Simulation summary

We ran DFT (r2SCAN) on monoclinic La$_4$Rh$_2$Ag$_5$ [P2/m, no. 10] and found that its absorption cross section per particle volume (C$_{abs}$/V) for a small sphere immersed in water, 400 to 700 nm is 21 μm²/μm³ and its absorption cross section per particle volume (C$_{abs}$/V) for a small sphere immersed in water, 700 to 1350 nm is 5.9 μm²/μm³. When orthorhombic ScMg$_2$Pd$_2$Ga [Pmc2$_1$, no. 26] is calculated with DFT (r2SCAN), the absorption cross section per particle volume (C$_{abs}$/V) for a small sphere immersed in water, 400 to 700 nm is 20 μm²/μm³ and the absorption cross section per particle volume (C$_{abs}$/V) for a small sphere immersed in water, 700 to 1350 nm is 4.6 μm²/μm³. We ran DFT (r2SCAN) on Ca2Co2RhIr2B4 [Fmmm] and found that its absorption cross section per particle volume (C$_{abs}$/V) for a small sphere immersed in water, 400 to 700 nm is 17 μm²/μm³ and its absorption cross section per particle volume (C$_{abs}$/V) for a small sphere immersed in water, 700 to 1350 nm is 5.6 μm²/μm³. We ran r2SCAN+rVV10 on monoclinic La$_4$AsSeS$_2$ [P2/m, no. 10] and found that its absorption cross section per particle volume (C$_{abs}$/V) for a small sphere immersed in water, 400 to 700 nm is 16 μm²/μm³ and its absorption cross section per particle volume (C$_{abs}$/V) for a small sphere immersed in water, 700 to 1350 nm is 29 μm²/μm³.